{"compound": "MgZnBi4O12", "space_group": "Pm", "method": "GGA-PBEsol", "unit-cell volume (18 atoms) [Å³]": 240.2}
{"compound": "K4Na2AsP", "space_group": "P-6m2", "method": "r²SCAN0", "unit-cell volume [Å³]": 248.2, "number of formula units Z": 1, "volume per atom [Å³]": 31.02}
{"compound": "B2 TiRu", "space_group": "Pm-3m", "method": "LDA", "unit-cell volume (2 atoms) [Å³]": 27.56, "volume per atom [Å³]": 13.78}
{"compound": "Al2SiO4F2", "space_group": "Pnma", "method": "HSE", "unit-cell volume (36 atoms) [Å³]": 344.5}
{"compound": "LiVOsPb", "space_group": "F-43m", "method": "MS-PBEl", "unit-cell volume [Å³]": 247.6, "number of atoms in the cell": 16}
{"compound": "Ag2CdSnTe2Se2", "space_group": "Fmm2", "method": "r²SCAN", "unit-cell volume [Å³]": 989.1, "number of atoms in the cell": 32, "volume per atom [Å³]": 30.91}
{"compound": "Li6Cl2I3Br", "space_group": "P1", "method": "GGA-PBEsol", "unit-cell volume (12 atoms) [Å³]": 315.1}
{"compound": "Cs2Ca2PAs", "space_group": "P4mm", "method": "LDA", "unit-cell volume [Å³]": 199.7, "number of atoms in the cell": 6, "volume per atom [Å³]": 33.28}
{"compound": "MgCdHgSe3", "space_group": "Imm2", "method": "r²SCAN", "unit-cell volume (12 atoms) [Å³]": 338.2}
{"compound": "TlFeCrS3", "space_group": "P2_1/m", "method": "r²SCAN", "unit-cell volume (12 atoms) [Å³]": 252.2}
{"compound": "Sr2TiSnO6", "space_group": "I4/m", "method": "GGA-PBEsol", "unit-cell volume (Z = 2) [Å³]": 251.1}
{"compound": "Ba2Rh2Sn", "space_group": "Immm", "method": "r²SCAN+rVV10", "unit-cell volume [Å³]": 262.7, "number of atoms in the cell": 10}